Computed values

HfPrPt in P4/nmm by r2SCAN meta-GGA → bulk modulus B 99 GPa
Nd3O7Os in Cmcm by r2SCAN meta-GGA → volume per atom 14.0 Å³ per atom
film of Ba2SnO4(001) (I4/mmm) on SiC2N4(100) (Pn-3m) by r2SCAN+rVV10 with HSE06 band edges → valence band offset E_v(film) − E_v(substrate) -0.0888 eV, conduction band offset E_c(film) − E_c(substrate) -1.23 eV
Li2O6PuTl in R3 by r2SCAN meta-GGA → number of 5f electrons per plutonium atom in filled states 4.7, band center ε_5f − E_VBM of occupied Pu states -1.70 eV, number of 2p electrons per oxygen atom in filled states 4.7, band center ε_2p − E_VBM of occupied O states -2.02 eV
InPd6Te2 in P-62m by r2SCAN meta-GGA (remark: metallic, and in good metals electrons carry most of the heat) → K/μ 7.41, longitudinal sound velocity v_L 3.77 km s⁻¹, transverse acoustic velocity 1.28 km s⁻¹, Debye sound velocity v_D 1.45 km s⁻¹, Θ_D 165 K, minimal lattice thermal conductivity (k_min) 0.51 W/m-K
β-Si3N4 in P63/m, B on Si's site next to P on Si's site by r2SCAN meta-GGA (remark: some electrons of B_Si–P_Si(-4) may be the host's own; B_Si–P_Si(-4) may not be converged) → metastable (3-/4-) level relative to the valence band maximum 5.02 eV
Ba2SnTe2F2 in P-4m2 by r2SCAN+rVV10 → distance to the convex hull 84 meV atom⁻¹, cohesive energy E_c 4.52 eV/atom, D_calc 5.34 g/cm^3, E_form (SOC) -2.420 eV/atom
Al2SSi in I-42d, 300 K by r2SCAN meta-GGA → median mean free path of heat-carrying phonons 110 nm, κ-weighted median phonon speed 3.7 km s⁻¹, τ_median of heat-conducting phonons 28 ps